Calculated properties

Crystal & Symmetry & Case & Functional & Conduction band minimum below the vacuum level [eV] \\
\hline
tetragonal Al₄C₂SeS(110) surface & #82 & Al-terminated, with CS beneath, from the bulk band edges & HSE06 & 3.77 \\